## SnSrLi2S4 in I-42m, no. 121, at a temperature of 600 K
r²SCAN results
κ_lat (a axis): 1.4 W/mK
κL along b: 1.4 W/mK
c-axis lattice thermal conductivity: 0.98 W/mK

## Cu3Sc2 in Cmce, no. 64
r²SCAN results
ρλ along the worst axis: 17.4 ×10⁻¹⁶ Ω m²

## delafossite RhCuO2, Va_O^{0}
r²SCAN results
change in total supercell magnetisation on introducing a vacancy: 0.00 μB

## LiH2PO3 in Pna21
r²SCAN results
average Bader volume of Li: 3.1 Å3
average Bader volume of H: 5.6 Å3
average Bader volume of P: 3.8 Å3
average Bader volume of O: 17.9 Å3

## NiBi16Y15O48 in P1, no. 1
r²SCAN results
remark: the magnetic order is undecided
maximum local magnetic moment: 1.91 μB
μ0M: 0.03 T
energy by which FM order is favored over the best competing order: 0.0 meV per magnetic atom

## cobaltous thiocyanate in C2/m, no. 12
r2SCAN+U+rVV10 results
shear modulus: 13 GPa
elastic modulus: 35 GPa

## AuFr3Po in P63/m, no. 176
r2SCAN+rVV10 results
CIELAB lightness L*: 49
a* (CIELAB colour): -4
color parameter b*: -4
colour coordinate C* (CIELAB): 6

## (20-3)-oriented ScBi2S4Br surface in C2/m, no. 12
r2SCAN+rVV10 results
specific surface energy: 0.34 J/m²

## BaSr4S5 in I4/mmm, no. 139
r²SCAN results
lowest zone-centre optic mode frequency (negative when imaginary): 48.08 cm⁻¹
average high-frequency dielectric constant: 4.298
zero-frequency electronic refractive index (directional average): 2.073
refractive index difference ne − no: -0.002

## GaAl2P3O12 in C2, no. 5
r²SCAN results
bandgap pressure coefficient αP: 76.8 meV/GPa
computed ∂Eg/∂(ln V): -2.77 eV
computed logarithmic volume derivative of the minimum direct bandgap: -2.98 eV
K: 36.0 GPa

## RaLaCoIrO6 in P1
r2SCAN+U shifted to the HSE06 gap results
refractive index at 589 nm for light polarized at 53° to b: 2.50
principal refractive index at 589 nm (axis inclined 35° to c): 2.67
n (λ = 589 nm, E at 32° to a): 3.19

## Rb2Mg2BiSb in P4mm
r²SCAN results
Eg (r2SCAN, no SOC): 1.32 eV

## divanadium trioxide in P1, no. 1
r2SCAN+U results
average Bader volume of V: 8.0 Å3
average Bader volume of O: 10.8 Å3

## Mn3I7Br in P3m1, no. 156
r2SCAN+U+rVV10 results
ρλ along the worst axis: 62.1 ×10⁻¹⁶ Ω m²
charge-current spin polarization Pj: 100 %

## tetragonal LaOF in P4/nmm, electrons
r2SCAN + SOC results
peak thermoelectric power factor per relaxation time at room temperature: 27 ×10¹⁰ W/(m K² s)
peak thermoelectric power factor per relaxation time at 600 K: 45 ×10¹⁰ W/(m K² s)
peak thermoelectric power factor per relaxation time at 900 K: 50 ×10¹⁰ W/(m K² s)

## Au6KRb5 in Immm, no. 71
r²SCAN results
average Bader volume of Rb: 26.8 Å3
average Bader volume of K: 21.1 Å3
average Bader volume of Au: 41.4 Å3